First-principles data

As2Te2Se in R-3m, rhombohedral / G0W0 from r²SCAN / calculated G₀W₀ quasiparticle band gap 0.68 eV [observed: As2Te2Se (amorphous): optical gap = 0.83 eV (298 K, glass; edge at 15% transmission, 0.178 cm thick (absorption about 8 cm-1), optical transmission)]
chalcopyrite ZnSiSb2, start: r²SCAN, carriers: holes / G0W0 from r²SCAN, with spin-orbit coupling where it matters, averaged at 300 K, over all directions / average effective mass of holes in one-shot GW 0.29 m₀
Ca2Au3 in Immm, orthorhombic / DFT-r2SCAN / unscreened free-carrier plasma energy ħω_p 5.18 eV / minimum unscreened ħω_p over polarizations 4.59 eV / lowest-energy plasmon 8.18 eV / negative of the ratio of the real to the imaginary part of the permittivity at 633 nm 0.94 / solar absorptance αs (opaque) 36 % / VLT (10 nm film) 46 %
ordered Ga0.5Al0.5As in Pmn21, orthorhombic / DFT-r2SCAN (remark: without LO-TO splitting) / highest Γ-point phonon frequency 359 1/cm
Cu2MoO4 in Fd-3m / r²SCAN + spin-orbit coupling (remark: The undoped crystal's own electrons and holes change the coefficient by 10 μV/K or more up to 10¹⁸ per cm³ at 600 K and up to 10²⁰ at 900 K, and the second set's often at heavier doping and lower temperature too. Those values, of which some even have their sign reversed, hang on the gap, and on giving electrons and holes the same relaxation time. r2SCAN usually makes a gap too narrow. HSE06 gives these bands a gap of 1.94 eV) / S (undoped, τ ∝ 1/DOS, 600 K) -643 μV/K / S (undoped, τ ∝ 1/DOS, 900 K) -467 μV/K
CuZn2AlTe4 in I-42m, tetragonal, electrons as charge carriers / HSE06 + spin-orbit coupling / maximum S²σ/τ at 300 K for abs(S) ≥ 100 μV/K 3.8 ×10¹⁰ W/(m K² s) / maximum S²σ/τ at 600 K for abs(S) ≥ 100 μV/K 67 ×10¹⁰ W/(m K² s)
SrAg5 in P6/mmm, hexagonal, at the lattice parameters of SrMg5 / vdW-DF2 / N(E) within ~0.2 eV of EF 0.426 states/eV per atom
K3Li2F7 in P2/m, monoclinic / DFT-HSE06 / calculated energy gap for one spin direction 8.95 eV
rock-salt SnSb in Fm-3m, (100) surface / DFT-r2SCAN / work function φ 4.33 eV
LiTi2PbO6 in C2/c, monoclinic / DFT-PBEsol / ΔHf -2.42 eV per atom
La4Rh2Ag in Cc, monoclinic / DFT-r2SCAN / ρλ along the worst axis 45.7 ×10⁻¹⁶ Ω m²
SnAs2 in Pbam, temperature: 900, bands: hse06, carriers: holes, doping: 19 / AMSET without the carriers' screening of phonons (r²SCAN's bands fitted to HSE06's, with spin-orbit coupling) / AMSET thermopower at 900 K for 10¹⁹ cm⁻³ hole doping 488 μV/K / peak thermoelectric power factor (PF) for holes calculated with AMSET at 900 K 33.2 μW/(cm K²) / maximum p-type power factor along the best axis at 900 K from AMSET 84.0 μW/(cm K²) / ratio of the maximum p-type power factor along the best axis to the worst-axis power factor at the same carrier concentration (AMSET, 900 K) 12.3 / peak p-type ZT at 900 K with an assumed lattice thermal conductivity 1.69
MnGaAl3 in Imma, orthorhombic, under biaxial strain of +1.5% in the (001) plane / PBEsol+DMFT / largest long-lived d-shell local moment in the paramagnetic state 0.590 Bohr magnetons / maximum short-time (τ = 0) d-shell moment 2.001 Bohr magnetons / quasiparticle mass enhancement 1/Z 1.517
TaPtGa in F-43m, cubic / DFT-r2SCAN / Frohlich constant for electrons 0.141 / e⁻ polaron binding energy 3.8 meV / effective mass of the electron polaron 0.23 m₀ / hole Fröhlich coupling constant 0.232 / Eb (hole polaron) 6.2 meV
BiMgMnO6 in P-1 / DFT-r2SCAN / Bader volume averaged over Bi sites 12.9 Å^3 / Bader volume averaged over Mg sites 4.9 Å^3 / Bader volume averaged over Mn sites 6.5 Å^3 / Bader volume averaged over O sites 12.8 Å^3
inverse spinel nickel ferrite in Imma, orthorhombic / r²SCAN+U / energy above the convex hull 0.0 meV atom⁻¹ / D_calc 5.34 g cm⁻³ [observed: NiFe2O4 (spinel, Fd-3m): density = 5.37 g/cm³ (X-ray density)]
KYCdTe3 in Cmcm, Ba on K's site / r²SCAN, against HSE06's band edges / depth of the impurity donor level below the bottom of the conduction band 0.13 eV / acceptor ionisation energy (EA − EV) 2.22 eV / deepest defect transition level, from the nearer of the VBM and CBM 0.13 eV
KAuBr2Cl2 in C2/c / r²SCAN+rVV10 / energy separation between the two highest valence bands 0.00 eV
L12 TiCo3, Ta-on-Ti substitution (TaTi), site fraction 1/8 / vdW-DF-cx (remark: doubtful: it includes the strain energy of another functional's geometry) / substitution energy 0.11 eV
CsRbEu2Bi2 in P4mm, tetragonal / r²SCAN+rVV10 / electron effective mass m* 0.58 m₀
TiVSi in P4/nmm, tetragonal / PBEsol+DMFT / calculated Eg 0.00 eV
Ca6Se5S in C2/m, monoclinic, electrons as charge carriers / r²SCAN + spin-orbit coupling / Seebeck coefficient α for a doping density of 1e+18/cm³ at 300 K -497 μV/K / Seebeck coefficient α for a doping density of 1e+19/cm³ at 300 K -301 μV/K / Seebeck coefficient α for a doping density of 1e+20/cm³ at 300 K -126 μV/K / Seebeck coefficient α for a doping density of 1e+21/cm³ at 300 K -29 μV/K
Hf4TiNbN6 in P3m1, trigonal / DFT-r2SCAN / atomic volume 11.1 Å³ per atom
Cu2CdTiSeS3 in P1 / DFT (LDA) (remark: doubtful: it includes the strain energy of another functional's geometry) / ΔHf -0.69 eV per atom
Ta2Cr3Ru in R-3m / DFT-r2SCAN / N(E) within ~0.2 eV of EF 1.335 states/eV per atom
Fe0.75Sc0.25F3 in R-3c, rhombohedral, random mixed crystal / r²SCAN+U / E_mix 5.4 meV atom⁻¹ / alloy interaction parameter 0.115 eV per shared site / total spin moment per atom 0.00 μ_B/atom / D_calc 3.42 g cm⁻³ / excess volume relative to Vegard's law -1.4 %
In(001)/YNiSb(110) Schottky contact / r²SCAN+rVV10 with HSE06 band edges (remark: this method failed a lab check: a barrier's change between two metals on one substrate) / Schottky barrier to the conduction band 0.138 eV / Schottky barrier to the valence band 0.263 eV
Sr3AgGa3 in C2/m / DFT-r2SCAN / Sr 4d partial density of states at the Fermi level per eV per Sr atom 0.57 / Ag 4d partial density of states at the Fermi level per eV per Ag atom 0.068 / Ga 4s partial density of states at the Fermi level per eV per Ga atom 0.026 / Ga 4p partial density of states at the Fermi level per eV per Ga atom 0.93
BaPt2Sn2 in P4/nmm, tetragonal / DFT-r2SCAN / ρλ along the worst axis 46.1 ×10⁻¹⁶ Ω m²
TaNb5As2P4 in Imm2 / DFT-HSE06 / calculated Eg 0.00 eV
Ca6GaN5 in P63/mcm, hexagonal, T/K = 600 / DFT-r2SCAN / cubic-to-harmonic force ratio in percent at classical thermal displacements 24 / percentage contribution of four-phonon processes to the scattering of heat-carrying phonons 26 / percent of lattice heat conduction due to interband phonon tunneling 34
BaSrSeTe in R3m, rhombohedral / PET-MAD-S 1.6 (machine-learned potential) / lowest optical phonon frequency at Γ (imaginary shown as negative) 80.13 1/cm